{"compound": "Sc2InGaO6", "space_group": "R3, #146", "method": "MACE-MPA-0 (machine-learned potential)", "conventional cell volume (hexagonal axes) [Å³]": 353.4, "number of formula units Z": 3}